First-principles data

Q: What does r²SCAN give for Sc(HPO4)(H2PO4)·H2O in P21/c?
A: The pressure derivative of the band gap is 42.9 meV/GPa, the computed dE_g/d ln V is -1.04 eV, the computed volume deformation potential of the minimum direct band gap is -1.04 eV and the incompressibility K is 24.3 GPa.

Q: What does HSE give for Rh5Cu2 in Immm (-1.2% uniaxial strain along [001])?
A: The electronic density of states near the Fermi level (within about 0.2 eV) is 0.784 states/eV per atom, the strain energy is 1.671 meV atom⁻¹ and the uniaxial stress σ (positive in tension) is -3.430 GPa.

Task: estimate the HSE06 + spin-orbit coupling result for free carriers (electrons) in magnesium metavanadate (MgV$_{2}$O$_{6}$) in C2/c (remark: The electrons are so heavy that they may hop rather than move in bands, which the calculation assumes).
Answer: Seebeck coefficient S at T = 900 K and doping concentration 1e+18 cm⁻³ -858 μV/K, Seebeck coefficient S at T = 900 K and doping concentration 1e+19 cm⁻³ -660 μV/K, Seebeck coefficient S at T = 900 K and doping concentration 1e+20 cm⁻³ -461 μV/K and Seebeck coefficient S at T = 900 K and doping concentration 1e+21 cm⁻³ -263 μV/K

Task: estimate the r2SCAN with HSE06 band edges result for Zr-site Ge in zirconium oxide (ZrO$_{2}$) in Pca2$_{1}$ (under the most favorable growth conditions for the defect).
Answer: defect formation energy of the +2 charge state for E$_{F}$ at the valence band edge -0.25 eV, defect formation energy of the +1 charge state for E$_{F}$ at the valence band edge 0.63 eV, defect formation energy of the 0 charge state for E$_{F}$ at the valence band edge 1.52 eV, defect formation energy of the -1 charge state for E$_{F}$ at the valence band edge 5.58 eV and defect formation energy of the -2 charge state for E$_{F}$ at the valence band edge 9.13 eV

Q: What does r²SCAN give for Ba$_{3}$P$_{6}$O$_{6}$N$_{8}$ in P-3?
A: The electric field gradient (EFG) V$_{zz}$ at phosphorus nuclei is 4.36 ×10²¹ V/m², the EFG asymmetry parameter η at the P site is 0.23, the electric field gradient (EFG) V$_{zz}$ at oxygen nuclei is 8.49 ×10²¹ V/m², the EFG asymmetry parameter η at the O site is 0.09, the magnitude of the O quadrupole coupling constant is 5.25 MHz and the max. NQR freq. (O) is 1.57 MHz.

Q: What does r2SCAN+rVV10 give for Na$_{2}$TeBr$_{6}$ in R-3?
A: The average self-force constant of Na is 32 N/m, the average self-force constant of Te is 176 N/m and the average self-force constant of Br is 52 N/m.

Q: What does r²SCAN give for Fe in an interstitial position in diamond cubic elemental silicon?
A: The E(1+/0) - E$_{VBM}$ is 0.14 eV.
In experiments on Si (Fd-3m), the defect level above the valence band is 0.385 eV (for Fe, donor, 0/+, interstitial).

Q: What does r2SCAN with HSE06's shift give for a-Si-Zr-Mg-O-N (cation ratio Si:Zr:Mg = 57:22:21, N/(N+O) = 0.05) (remark: a learned potential made the glass)?
A: The computed optical band gap (Tauc) is 5.294 eV and the RI at 633 nm is 1.728.

Q: What does r2SCAN+rVV10 give for Na$_{2}$PSe$_{2}$S in C2/m?
A: The ΔE$_{f}$ is -0.9 eV atom⁻¹.

Q: What does HSE give for CsCuTcBr6 in P312?
A: The computed lowest direct bandgap is 1.44 eV.

Task: estimate the r2SCAN+rVV10 result for Tl$_{3}$La$_{2}$AcTe$_{6}$ in C2/m.
Answer: electric field gradient (EFG) V$_{zz}$ at lanthanum nuclei 0.82 ×10²¹ V/m², EFG asymmetry parameter η at the La site 0.25, magnitude of the La quadrupole coupling constant 4.07 MHz, max. NQR freq. (La) 0.866 MHz, electric field gradient (EFG) V$_{zz}$ at actinium nuclei 4.32 ×10²¹ V/m² and EFG asymmetry parameter η at the Ac site 0.21

Q: What does r2SCAN+rVV10 give for KAgHg2Cl6 in C2/c?
A: The E$_{hull}$ is 21 meV atom⁻¹, the cohesion energy is 2.44 eV atom⁻¹, the density is 4.75 g cm⁻³ and the formation energy E$_{f}$ calculated with spin–orbit coupling (SOC) is -1.092 eV atom⁻¹.

Q: What does HSE give for the (010) surface of BiMg2O2(PO4) in Cmcm (ending in 2 O over P, from the bulk band edges)?
A: The E$_{vac}$ − E$_{CBM}$ is 4.0 eV.

Q: What does r2SCAN+rVV10 give for Fm-3m Pd(100) on Cmc21 Bi2GeO5(100), fit 2?
A: The shortest interatomic distance across the interface is 2.08 Å and the interface dipole potential step ΔV is -0.253 eV.

Q: What does r²SCAN give for Mn$_{2}$ZnN in Cmcm?
A: The ΔE$_{f}$ is -0.4 eV atom⁻¹.

Task: estimate the r²SCAN result for ScHfN$_{2}$ in P6$_{3}$/mmc.
Answer: DOS at E$_{F}$ with SOC 0.27 per eV per atom and SOC-corrected cohesive energy 6.93 eV atom⁻¹